## Mo4GaC2As (space group P-6m2, no. 187)
r2SCAN meta-GGA results
cell volume V (Z = 1): 106.9 Å³

## AuAg7 (space group Pmm2, no. 25)
EAM (force field) results
cell volume V: 136.8 Å³
number of atoms in the cell: 8
volume per atom: 17.10 Å³